{"compound": "NiVSb2", "space_group": "P63/mmc", "method": "MACE-MPA-0 (machine-learned potential)", "elastic constant C44 [GPa]": 61.62, "Poisson's ratio (Hill average)": 0.311, "longitudinal speed of sound in a polycrystal [km/s]": 4.287, "transverse speed of sound in a polycrystal [km/s]": 2.245, "elastic Debye temperature [K]": 279.5}
{"compound": "Cu3Ir", "space_group": "P63/mmc", "method": "PET-OMAD-S (machine-learned potential)", "elastic constant C44 [GPa]": 32.17, "highest zone-centre vibration of the computed cell [cm⁻¹]": 268.9, "Poisson's ratio (Hill average)": 0.408, "longitudinal speed of sound in a polycrystal [km/s]": 4.515, "transverse speed of sound in a polycrystal [km/s]": 1.778, "elastic Debye temperature [K]": 261.3}
{"compound": "ZrGe2O6", "space_group": "P-31m", "method": "PET-MAD-S 1.6 (machine-learned potential)", "elastic constant C44 [GPa]": 140.1, "Poisson's ratio (Hill average)": 0.273, "longitudinal speed of sound in a polycrystal [km/s]": 8.072, "transverse speed of sound in a polycrystal [km/s]": 4.508, "elastic Debye temperature [K]": 683.0}
{"compound": "LaAlIn2O6", "space_group": "R-3", "method": "SevenNet-0 (machine-learned potential)", "elastic constant C44 [GPa]": 40.45, "Poisson's ratio (Hill average)": 0.308, "longitudinal speed of sound in a polycrystal [km/s]": 5.837, "transverse speed of sound in a polycrystal [km/s]": 3.074, "elastic Debye temperature [K]": 422.2}
{"compound": "Cd4ZnS2Te3", "space_group": "R3m", "method": "PET-MAD-S 1.6 (machine-learned potential)", "elastic constant C44 [GPa]": 14.61, "Poisson's ratio (Hill average)": 0.339, "longitudinal speed of sound in a polycrystal [km/s]": 3.562, "transverse speed of sound in a polycrystal [km/s]": 1.757, "elastic Debye temperature [K]": 189.7}
{"compound": "PtNiCu2", "space_group": "P4/mmm", "method": "PET-OMat-S (machine-learned potential)", "elastic constant C44 [GPa]": 92.60, "Poisson's ratio (Hill average)": 0.342, "longitudinal speed of sound in a polycrystal [km/s]": 4.587, "transverse speed of sound in a polycrystal [km/s]": 2.247, "elastic Debye temperature [K]": 323.2}
{"compound": "LiZrIrSi", "space_group": "F-43m", "method": "WC", "elastic constant C44 [GPa]": 98.99, "Poisson's ratio (Hill average)": 0.303, "longitudinal speed of sound in a polycrystal [km/s]": 5.469, "transverse speed of sound in a polycrystal [km/s]": 2.909, "elastic Debye temperature [K]": 395.7}
{"compound": "Zr5Al2B3", "space_group": "R-3m", "method": "PET-OMat-S (machine-learned potential)", "elastic constant C44 [GPa]": 63.50, "Poisson's ratio (Hill average)": 0.283, "longitudinal speed of sound in a polycrystal [km/s]": 5.747, "transverse speed of sound in a polycrystal [km/s]": 3.161, "elastic Debye temperature [K]": 401.1}
{"compound": "SrPtSn2Ge", "space_group": "I4mm", "system": "same cell size and shape as SrNiSn2Ge", "method": "PET-OMat-S (machine-learned potential)", "elastic constant C44 [GPa]": 27.83, "Poisson's ratio (Hill average)": 0.380, "longitudinal speed of sound in a polycrystal [km/s]": 3.689, "transverse speed of sound in a polycrystal [km/s]": 1.620, "elastic Debye temperature [K]": 191.0}
{"compound": "BeCu2Cl4", "space_group": "I-42m", "method": "PET-OMat-S+D3(BJ) (machine-learned potential)", "elastic constant C44 [GPa]": 20.20, "Poisson's ratio (Hill average)": 0.344, "longitudinal speed of sound in a polycrystal [km/s]": 3.865, "transverse speed of sound in a polycrystal [km/s]": 1.886, "elastic Debye temperature [K]": 234.9}
{"compound": "RuSn5Pb3", "space_group": "P-62m", "method": "MACE-MPA-0 (machine-learned potential)", "elastic constant C44 [GPa]": 20.91, "highest zone-centre vibration of the computed cell [cm⁻¹]": 140.9, "Poisson's ratio (Hill average)": 0.386, "longitudinal speed of sound in a polycrystal [km/s]": 2.833, "transverse speed of sound in a polycrystal [km/s]": 1.222, "elastic Debye temperature [K]": 137.4}
{"compound": "CoAuCuBi3", "space_group": "P-3m1", "method": "MACE-MPA-0 (machine-learned potential)", "elastic constant C44 [GPa]": 29.81, "Poisson's ratio (Hill average)": 0.339, "longitudinal speed of sound in a polycrystal [km/s]": 2.963, "transverse speed of sound in a polycrystal [km/s]": 1.463, "elastic Debye temperature [K]": 173.2}
{"compound": "BaFeSbO6", "space_group": "P312", "method": "SevenNet-0 (machine-learned potential)", "elastic constant C44 [GPa]": 25.78, "Poisson's ratio (Hill average)": 0.357, "longitudinal speed of sound in a polycrystal [km/s]": 4.418, "transverse speed of sound in a polycrystal [km/s]": 2.085, "elastic Debye temperature [K]": 279.6}
{"compound": "Cs2Sr2PBi", "space_group": "P4mm", "method": "SevenNet-l3i5 (machine-learned potential)", "elastic constant C44 [GPa]": 0.77, "Poisson's ratio (Hill average)": 0.411, "longitudinal speed of sound in a polycrystal [km/s]": 2.309, "transverse speed of sound in a polycrystal [km/s]": 0.897, "elastic Debye temperature [K]": 84.43}
{"compound": "MgCd4S3Te2", "space_group": "I-4m2", "method": "PET-OMat-S+D3(BJ) (machine-learned potential)", "elastic constant C44 [GPa]": 18.67, "Poisson's ratio (Hill average)": 0.371, "longitudinal speed of sound in a polycrystal [km/s]": 3.762, "transverse speed of sound in a polycrystal [km/s]": 1.702, "elastic Debye temperature [K]": 187.3}
{"compound": "VRuGe", "space_group": "P-6m2", "method": "PET-MAD-S 1.6 (machine-learned potential)", "elastic constant C44 [GPa]": 19.56, "Poisson's ratio (Hill average)": 0.390, "longitudinal speed of sound in a polycrystal [km/s]": 5.378, "transverse speed of sound in a polycrystal [km/s]": 2.286, "elastic Debye temperature [K]": 319.6}
{"compound": "Hf3Zr2C4N", "space_group": "R3m", "method": "MACE-MPA-0 (machine-learned potential)", "elastic constant C44 [GPa]": 194.4, "Poisson's ratio (Hill average)": 0.217, "longitudinal speed of sound in a polycrystal [km/s]": 7.174, "transverse speed of sound in a polycrystal [km/s]": 4.312, "elastic Debye temperature [K]": 610.0}
{"compound": "ZrNi6Al", "space_group": "P4/mmm", "method": "EAM (force field)", "elastic constant C44 [GPa]": 67.68, "Poisson's ratio (Hill average)": 0.335, "longitudinal speed of sound in a polycrystal [km/s]": 4.886, "transverse speed of sound in a polycrystal [km/s]": 2.436, "elastic Debye temperature [K]": 350.8}
{"compound": "LiSrAs", "space_group": "P-6m2", "method": "PET-OMat-S (machine-learned potential)", "elastic constant C44 [GPa]": 16.14, "Poisson's ratio (Hill average)": 0.222, "longitudinal speed of sound in a polycrystal [km/s]": 4.247, "transverse speed of sound in a polycrystal [km/s]": 2.537, "elastic Debye temperature [K]": 288.0}
{"compound": "Ta3Te4", "space_group": "P63/m", "method": "PET-MAD-S 1.6 (machine-learned potential)", "elastic constant C44 [GPa]": 61.09, "Poisson's ratio (Hill average)": 0.242, "longitudinal speed of sound in a polycrystal [km/s]": 3.449, "transverse speed of sound in a polycrystal [km/s]": 2.011, "elastic Debye temperature [K]": 224.5}
{"compound": "MnFe8Ru3Pd4", "space_group": "P4mm", "method": "MACE-MPA-0 (machine-learned potential)", "elastic constant C44 [GPa]": 109.3, "Poisson's ratio (Hill average)": 0.280, "longitudinal speed of sound in a polycrystal [km/s]": 5.152, "transverse speed of sound in a polycrystal [km/s]": 2.849, "elastic Debye temperature [K]": 399.0}
{"compound": "Ir2AgCuAl6", "space_group": "P3m1", "method": "MACE-MPA-0 (machine-learned potential)", "elastic constant C44 [GPa]": 56.40, "Poisson's ratio (Hill average)": 0.293, "longitudinal speed of sound in a polycrystal [km/s]": 5.250, "transverse speed of sound in a polycrystal [km/s]": 2.841, "elastic Debye temperature [K]": 374.3}
{"compound": "HfPdCuIn", "space_group": "F-43m", "method": "PBEsol", "elastic constant C44 [GPa]": 79.20, "Drude plasma energy (mean over directions) [eV]": 4.194, "resistivity times mean free path, ρλ (mean over directions) [10⁻¹⁶ Ω m²]": 15.80, "Poisson's ratio (Hill average)": 0.371}
{"compound": "TiZn2Si", "space_group": "P4/mmm", "method": "MACE-MPA-0 (machine-learned potential)", "elastic constant C44 [GPa]": 73.96, "Poisson's ratio (Hill average)": 0.278, "longitudinal speed of sound in a polycrystal [km/s]": 6.023, "transverse speed of sound in a polycrystal [km/s]": 3.339, "elastic Debye temperature [K]": 455.8}
{"compound": "InGa5P5Sb", "space_group": "P3m1", "method": "PET-OMat-S (machine-learned potential)", "elastic constant C44 [GPa]": 32.43, "Poisson's ratio (Hill average)": 0.263, "Vickers hardness (empirical estimate) [GPa]": 5.449, "longitudinal speed of sound in a polycrystal [km/s]": 5.045, "transverse speed of sound in a polycrystal [km/s]": 2.860, "elastic Debye temperature [K]": 331.9}
{"compound": "Y2Ni3AlGe4", "space_group": "P-4m2", "method": "PBEsol", "elastic constant C44 [GPa]": 60.44, "Poisson's ratio (Hill average)": 0.322, "longitudinal speed of sound in a polycrystal [km/s]": 5.237, "transverse speed of sound in a polycrystal [km/s]": 2.683, "elastic Debye temperature [K]": 354.8}
{"compound": "HfZrIr2Co2In2", "space_group": "P-4m2", "method": "MACE-MPA-0 (machine-learned potential)", "elastic constant C44 [GPa]": 95.29, "Poisson's ratio (Hill average)": 0.372, "longitudinal speed of sound in a polycrystal [km/s]": 4.317, "transverse speed of sound in a polycrystal [km/s]": 1.947, "elastic Debye temperature [K]": 256.9}
{"compound": "YTaN2", "space_group": "P63/mmc", "method": "PET-OMat-S (machine-learned potential)", "elastic constant C44 [GPa]": 165.6, "Poisson's ratio (Hill average)": 0.224, "longitudinal speed of sound in a polycrystal [km/s]": 6.644, "transverse speed of sound in a polycrystal [km/s]": 3.962, "elastic Debye temperature [K]": 567.7}
{"compound": "CdGdPtGe2", "space_group": "I-4m2", "method": "SevenNet-l3i5 (machine-learned potential)", "elastic constant C44 [GPa]": 19.27, "Poisson's ratio (Hill average)": 0.420, "longitudinal speed of sound in a polycrystal [km/s]": 3.420, "transverse speed of sound in a polycrystal [km/s]": 1.268, "elastic Debye temperature [K]": 157.5}
{"compound": "TaHfW2", "space_group": "Fm-3m", "method": "WC", "elastic constant C44 [GPa]": 75.96, "Poisson's ratio (Hill average)": 0.353, "longitudinal speed of sound in a polycrystal [km/s]": 4.284, "transverse speed of sound in a polycrystal [km/s]": 2.044, "elastic Debye temperature [K]": 264.9}
{"compound": "B2 PdAl", "space_group": "Pm-3m", "method": "LDA", "elastic constant C44 [GPa]": 92.31, "Poisson's ratio (Hill average)": 0.359, "longitudinal speed of sound in a polycrystal [km/s]": 5.672, "transverse speed of sound in a polycrystal [km/s]": 2.662, "elastic Debye temperature [K]": 371.8}
{"compound": "ordered Cs0.5K2.5As", "space_group": "P3m1", "system": "same cell size and shape as CsK5P2", "method": "PET-OMAD-S (machine-learned potential)", "elastic constant C44 [GPa]": 6.55, "Poisson's ratio (Hill average)": 0.290, "longitudinal speed of sound in a polycrystal [km/s]": 3.161, "transverse speed of sound in a polycrystal [km/s]": 1.718, "elastic Debye temperature [K]": 173.3}